{"formula": "Ca3Pd2", "sg": "R-3", "xc": "DFT (r2SCAN)", "cell volume V (hexagonal axes, Z = 9) [Å³]": 1164}